DFT results

Compound; Symmetry; Case; Method; First phononic band gap edge ratio ω_top/ω_bottom from HSE06 (1 when there is no gap); ZPE (HSE06) [meV/atom]; Lattice vibrational entropy at 298 K from HSE06 harmonic phonons [J/(mol K)]; Harmonic vibrational specific heat Cv at T = 298 K calculated with HSE06 [J/(mol K)]; Centroid of the Cu partial vibrational density of states (VDOS) in HSE06 [cm⁻¹]; HSE06-calculated mean force constant of the copper sublattice [N/m]
Cs4Cu2PdS6; C2/m; element: Cu; harmonic phonons in HSE06 (as a correction to r²SCAN's); 1.34; 29.7; 534; 302; 206; 226